Calculated properties

1. triclinic C14H18N2S6 in P-1: r²SCAN+rVV10 shifted to the HSE06 gap long-wavelength index of refraction 2.25, electronic dielectric constant 5.05, long-wavelength birefringence 0.944, birefringence (λ = 589 nm) 3.606, photon energy at which the direct absorption coefficient reaches 1 μm⁻¹ 1.79 eV
2. (100)-oriented cubic Hg3BeTe4 surface in P-43m: r²SCAN+rVV10 (remark: about 0.3 eV more on a face of like energy) surface semi-local DFT electron affinity (EA) 4.45 eV, surface ionization energy (IE) calculated with a semilocal XC functional 4.95 eV